Calculated properties

When Pm-3m TlBr(110) on P21/c La2SiO5(010) is calculated with r2SCAN+rVV10, the work of separation is 0.751 J/m², the shortest distance across is 2.45 Å and the interface dipole is 0.563 eV. When Zn3BeO4 in I-42m is calculated with r²SCAN, the elastic constant (C11) is 217 GPa, the elastic constant (C12) is 142 GPa, the elastic constant (C13) is 143 GPa, the elastic constant (C33) is 206 GPa, the elastic constant (C44) is 88.7 GPa and the elastic constant (C66) is 89.7 GPa. When BaCa3Pd in I4mm, tetragonal is calculated with r2SCAN+rVV10, the interband ε2 (0.5 eV) is 65, the interband ε2 (0.75 eV) is 47, the interband ε2 (1 eV) is 28, the interband ε2 (1.25 eV) is 20, the interband ε2 (1.5 eV) is 13 and the interband ε2 (2 eV) is 7.6. We ran HSE12s on CaMgYZn (110) in P4mm, tetragonal (t_film = 7.6 Å) and found that its calculated band gap is 0.00 eV.